Calculated properties

[MACE-MPA-0 (machine-learned potential)] CoCu2 (No. 12): conventional cell volume = 140.0 Å³, number of formula units Z = 4, volume per atom = 11.66 Å³